Computed values

[HISS] AlY2Si2 (space group No. 71): unit cell volume (10 atoms) = 201.2 Å³, volume per atom = 20.12 Å³
[SevenNet-l3i5 (machine-learned potential)] HfZr3C4 (space group Pm-3m): cell volume (8 atoms) = 104.2 Å³, volume per atom = 13.03 Å³
[PBE+D3(BJ)] VS2 (space group No. 74): cell volume (Z = 4) = 344.2 Å³
[DFT (PBEsol)] In2AsSb (space group No. 115): unit cell volume = 125.4 Å³, number of formula units Z = 1
[DFT (PBE)] Mn2Pr4As5 (space group No. 164): unit cell volume = 275.2 Å³, number of atoms in the cell = 11, volume per atom = 25.02 Å³
[DFT (r2SCAN)] TiAg (space group P4/mmm): volume of the conventional unit cell (2 atoms) = 34.16 Å³, volume per atom = 17.08 Å³
[hybrid DFT (HSE06)] Cd3Zn2Al (space group Cmmm): unit cell volume = 237.0 Å³, number of formula units Z = 2
[hybrid DFT (HSE06)] Be4Se3S (space group No. 215): volume of the unit cell = 130.6 Å³, number of formula units Z = 1
[HSEsol] Al4In4Cu8PTe15 (space group No. 1): unit-cell volume (32 atoms) = 878.1 Å³, volume per atom = 27.44 Å³
[MACE-MPA-0 (machine-learned potential)] MoWO5 (space group Amm2): unit cell volume (Z = 2) = 200.5 Å³, volume per atom = 14.32 Å³
[r²SCAN-L] Ca2SeH2 (space group No. 139): cell volume = 165.8 Å³, number of formula units Z = 2
[rVV10] AgAsCO (space group P21/m): volume of the conventional unit cell = 170.0 Å³, number of formula units Z = 2
[r²SCAN+rVV10] PtPd3Cs2Sb4 (space group No. 3): volume of the unit cell = 295.0 Å³, number of formula units Z = 1
[DFT (PBEsol)] B3N2P (space group No. 119): unit cell volume (12 atoms) = 91.15 Å³
[DFT (PBEsol)] Sr2Mg2Zn3AuGa4 (space group Cm): unit cell volume = 492.3 Å³, number of atoms in the cell = 24
[r²SCAN+rVV10] ReRbF5 (space group No. 123): volume of the unit cell = 128.7 Å³, number of formula units Z = 1, volume per atom = 18.39 Å³
[DFT (PBEsol)] AlZn2PN4 (space group No. 82): cell volume V (Z = 2) = 165.4 Å³
[RPBE] chalcopyrite GaAgSe2 (space group No. 122): cell volume V = 429.9 Å³, number of atoms in the cell = 16
[MACE-MPA-0 (machine-learned potential)] Al2GaP3 (space group No. 156): volume of the conventional unit cell = 124.7 Å³, number of atoms in the cell = 6
[EAM (force field)] Au3Pd4 (space group No. 71): unit cell volume = 219.4 Å³, number of formula units Z = 2
[DFT (r2SCAN)] KLaSn2Se6 (space group P4/mmm): unit cell volume = 291.6 Å³, number of atoms in the cell = 10
[DFT (PBEsol)] HfTiSn4 (space group I422): volume of the unit cell = 275.5 Å³, number of formula units Z = 2
[PET-MAD-S 1.6 (machine-learned potential)] Cu3Pt4 (space group No. 139): cell volume V (14 atoms) = 192.7 Å³
[DFT (r2SCAN)] Al4NiPtCu2 (space group No. 123): volume of the conventional unit cell = 103.7 Å³, number of formula units Z = 1